Calculated properties

Task: estimate the r²SCAN shifted to the HSE06 gap result for YP$_{5}$ (space group P2$_{1}$/m).
Answer: computed onset above band gap 0.68 eV, onset of direct absorption at 10 per μm 2.38 eV, direct absorption at 589 nm 7.5 per μm and efficiency of an ideal solar cell 0.5 μm thick by direct absorption 11.9 %

Q: What does r²SCAN+rVV10 shifted to the HSE06 gap give for Ba$_{6}$P$_{3}$N (space group R$\bar{3}$)?
A: The computed onset above band gap is 0.35 eV, the onset of direct absorption at 10 per μm is 1.99 eV, the direct absorption at 589 nm is 8.2 per μm and the efficiency of an ideal solar cell 0.5 μm thick by direct absorption is 23.7 %.

Q: What does r²SCAN+rVV10 shifted to the HSE06 gap give for SnCa$_{3}$Te$_{4}$ (space group P4/mmm)?
A: The computed onset above band gap is 0.03 eV, the onset of direct absorption at 10 per μm is 1.21 eV, the direct absorption at 589 nm is 40 per μm and the efficiency of an ideal solar cell 0.5 μm thick by direct absorption is 30.3 %.

Q: What does r²SCAN shifted to the HSE06 gap give for CuAg$_{2}$CaBa$_{2}$F$_{14}$ (space group C2/c)?
A: The computed onset above band gap is 0.01 eV, the onset of direct absorption at 10 per μm is 0.90 eV, the direct absorption at 589 nm is 15 per μm and the efficiency of an ideal solar cell 0.5 μm thick by direct absorption is 23.7 %.